Formula & Space group & System & Method & Effective mass m* of electrons along the axis of smallest mass from the HSE06 hybrid functional [m0] & m$_{e}$* (HSE06, heaviest direction) [m0] & Assured electron density-of-states effective mass (HSE06) [m0] & Electron Fermi-surface complexity factor calculated with the HSE06 hybrid functional & Assured N$_{v}$*K* for electrons (HSE06) & Smallest HSE06-calculated vertical energy difference between the electron band and the next band near the CB edge [eV] \\
\hline
BiMg$_{2}$O$_{4}$ & P222$_{1}$ & carriers: electrons & HSE06 & 0.71 & 1.63 & 0.97 & 1 & 1 & 0.22 \\
defect chalcopyrite CdAl$_{2}$Te$_{4}$ & I$\bar{4}$ & carriers: electrons & HSE06 & 0.18 & 0.49 & 0.24 & 1.1 & 1.1 & 0.35 \\